First-principles data

Compound; Space group; Functional; Maximum principal refractive index n_max; Maximum principal-axis Born charge Z* for Mo [e]
Mo3O9·H2O; Cm, no. 8; derived from perturbation theory for the dielectric response (r²SCAN); 2.38; 10.55